First-principles data

| Formula | Space group | Method | E_form [eV atom⁻¹] |
|---|---|---|---|
| LaAu₃ | #194 | DFT (r2SCAN) | -0.74 |